{"compound": "MgCo2As2", "space_group": "Fmmm, No. 69", "method": "r2SCAN", "remark": "doubtful", "unit cell volume (Z = 4) [Å³]": 300.1, "volume per atom [Å³]": 15.00}
{"compound": "Au2In", "space_group": "P63/mmc", "method": "PBE", "unit cell volume (6 atoms) [Å³]": 118.3}
{"compound": "Co2GeS2Se", "space_group": "P21, No. 4", "method": "PET-OMat-S (machine-learned potential)", "unit cell volume (Z = 2) [Å³]": 175.9}
{"compound": "Mg2Zn3CdSe4Te2", "space_group": "P1, No. 1", "method": "r2SCAN", "unit cell volume [Å³]": 322.6, "number of formula units Z": 1}
{"compound": "ordered Hf0.5Zr1.5Zn", "space_group": "P4mm, No. 99", "method": "r2SCAN+rVV10", "unit cell volume [Å³]": 119.8, "number of atoms in the cell": 6}
{"compound": "Pd3In", "space_group": "Pm-3m, No. 221", "method": "LDA", "unit cell volume [Å³]": 60.78, "number of formula units Z": 1}
{"compound": "Ag2MnGeTe4", "space_group": "I-42m, No. 121", "method": "r2SCAN", "unit cell volume [Å³]": 502.1, "number of atoms in the cell": 16, "volume per atom [Å³]": 31.38}
{"compound": "KLi2P", "space_group": "Pmmn", "method": "HSE06", "unit cell volume (Z = 2) [Å³]": 172.9}